DFT results

formula & symmetry & functional & remark & result \\
\hline
CuAgHgSnS4 & I-4 & PET-MAD-S 1.6 (machine-learned potential) & - & cell volume 367.5 Å³; number of formula units Z 2 \\
CaGa2SnO6 (calcium gallium tin oxide) & R3 & r²SCAN & - & cell volume (hexagonal axes) 335.1 Å³; number of formula units Z 3 \\
Na2CdO2 (sodium cadmium oxide) & Pbcn & r²SCAN & - & volume of the conventional unit cell (20 atoms) 291.2 Å³ \\
digallium trisulfide & Cmc2_1 & r²SCAN & - & unit-cell volume (Z = 4) 444.4 Å³ \\
BaBi2Se6 & P-31m & r²SCAN & - & cell volume (Z = 1) 298.5 Å³ \\
NbCu2 intermetallic & Fd-3m & LDA & doubtful & unit cell volume (24 atoms) 313.4 Å³; volume per atom 13.06 Å³ \\
Tl2Cu2PuSe4 (thallium copper plutonium selenide) & C2/m & r2SCAN+rVV10 & - & unit cell volume 438.1 Å³; number of formula units Z 2 \\
alpha-O & C2/m & rVV10 & - & unit cell volume 69.20 Å³; number of atoms in the cell 4; volume per atom 17.30 Å³ \\